Calculated properties

Task: estimate the r2SCAN+rVV10 result for the NbGa3 (101) (I4/mmm)/ZnWO4 (010) (P2/c) interface.
Answer: minimum interfacial distance 2.00 Å and interfacial dipole shift 0.51 eV